DFT results

[PET-OMat-S (machine-learned potential)] W3Zn [Pm-3n]: unit cell volume (Z = 2) = 124.7 Å³
[PET-MAD-S 1.6 (machine-learned potential)] cobalt aluminide (CoAl) [No. 198]: unit cell volume = 94.23 Å³, number of atoms in the cell = 8, volume per atom = 11.78 Å³
[r2SCAN meta-GGA] ZrCeSr2O6 [No. 14]: unit cell volume = 298.2 Å³, number of formula units Z = 2, volume per atom = 14.91 Å³
[PBE+D3(BJ)] GaAuF4 [No. 65]: unit cell volume = 182.2 Å³, number of formula units Z = 2